Computed values

| compound | symmetry | system | functional | maximum PF/τ at 300 K [×10¹⁰ W/(m K² s)] | maximum PF/τ at 600 K [×10¹⁰ W/(m K² s)] | maximum PF/τ at 900 K [×10¹⁰ W/(m K² s)] |
|---|---|---|---|---|---|---|
| CdSiAsP | Cc | p-type transport | r2SCAN + spin-orbit coupling | 22 | 48 | 63 |